First-principles data

1. NbOI2 [C2]: r2SCAN+rVV10 volume of the unit cell 434.1 Å³, number of formula units Z 4
2. MgMn$_3$O$_4$ [P-43m]: r2SCAN+U volume of the unit cell 103.0 Å³, number of atoms in the cell 8
3. In$_2$Ga$_2$Te$_3$S$_3$ [Cm]: r2SCAN+D3(BJ) volume of the unit cell 539.6 Å³, number of atoms in the cell 20, volume per atom 26.98 Å³
4. MgFeO3 [R-3]: MACE-MPA-0 (machine-learned potential) volume of the unit cell (hexagonal axes, Z = 6) 317.6 Å³
5. LaAu$_5$ [P6/mmm]: r²SCAN volume of the unit cell (Z = 1) 126.6 Å³
6. Mg$_2$Cd$_3$S$_4$Se [R3m]: LDA volume of the unit cell (hexagonal axes) 727.5 Å³, number of formula units Z 3
7. dugganite-type Pb$_3$Zn$_3$V$_2$TeO$_{14}$: r²SCAN volume of the unit cell 335.3 Å³, number of formula units Z 1, volume per atom 14.58 Å³
8. Ti2RuAl3 [I-4m2]: PBE volume of the unit cell (24 atoms) 379.6 Å³, volume per atom 15.82 Å³
9. EuSe$_2$ [I4/mcm]: r2SCAN+D4 volume of the unit cell (Z = 4) 309.0 Å³, volume per atom 25.75 Å³
10. Ta2NbIr3Ga3 [Amm2]: r²SCAN volume of the unit cell (Z = 2) 278.5 Å³
11. ZrPtAl [P-62m]: vdW-DF3-opt1 volume of the unit cell 157.9 Å³, number of formula units Z 3, volume per atom 17.55 Å³
12. Cd$_4$Zn$_4$S$_5$Se$_3$ [P3m1]: PET-MAD-S 1.6 (machine-learned potential) volume of the unit cell 377.1 Å³, number of formula units Z 1, volume per atom 23.57 Å³
13. 4H-ZnS: RPBE volume of the unit cell (Z = 4) 167.6 Å³
14. Ta7WSi16 [F222]: r²SCAN volume of the unit cell 1372 Å³, number of formula units Z 4, volume per atom 14.29 Å³
15. Ba$_2$ZnTeO$_6$ [R-3m]: r2SCAN+rVV10 volume of the unit cell (hexagonal axes) 835.8 Å³, number of formula units Z 6
16. Ir2PtNiAl2 [P4mm]: PET-OMat-S (machine-learned potential) volume of the unit cell 81.70 Å³, number of atoms in the cell 6
17. CuScO$_2$ [P4/mmm]: LDA volume of the unit cell (4 atoms) 39.70 Å³
18. TiCuB [Pnma]: r²SCAN volume of the unit cell 129.0 Å³, number of formula units Z 4, volume per atom 10.75 Å³
19. Pb$_3$TiO$_5$ [I4/mcm]: PBEsol volume of the unit cell 550.5 Å³, number of formula units Z 4, volume per atom 15.29 Å³
20. Hf$_3$Ti$_3$C$_4$ [P3m1]: PBEsol volume of the unit cell (10 atoms) 135.7 Å³
21. InGaS$_2$ [P-6m2]: PBE+D3 volume of the unit cell (8 atoms) 193.4 Å³
22. ZrTiC [Pmmn]: PBEsol volume of the unit cell (6 atoms) 89.23 Å³, volume per atom 14.87 Å³
23. TiSi$_2$O$_6$ [C2]: LDA volume of the unit cell (Z = 2) 237.8 Å³, volume per atom 13.21 Å³
24. Y$_2$B$_2$Br [P-6m2]: r²SCAN volume of the unit cell 83.45 Å³, number of atoms in the cell 5
25. SrCu$_2$O$_2$ [I4$_1$/amd]: r2SCAN+rVV10 volume of the unit cell 287.0 Å³, number of formula units Z 4
26. In$_2$GaAl$_2$N$_5$ [I-4m2]: PBEsol volume of the unit cell 249.8 Å³, number of formula units Z 2
27. MnRhGe [Pnma]: r²SCAN volume of the unit cell (12 atoms) 178.7 Å³
28. Cs$_2$PbHgCl$_6$ [P2$_1$/m]: r2SCAN+rVV10 volume of the unit cell (Z = 2) 628.4 Å³
29. rock-salt LaS [Fm-3m]: vdW-DF3-opt1 volume of the unit cell 197.8 Å³, number of formula units Z 4
30. Sn$_2$S$_3$Te [Ima2]: MACE-MPA-0 (machine-learned potential) volume of the unit cell 638.3 Å³, number of formula units Z 4
31. Al$_5$As$_2$Sb$_3$ [Cm]: PBEsol volume of the unit cell 529.6 Å³, number of formula units Z 2, volume per atom 26.48 Å³
32. Cd3HgSeS3 [Ima2]: r²SCAN volume of the unit cell 846.8 Å³, number of atoms in the cell 32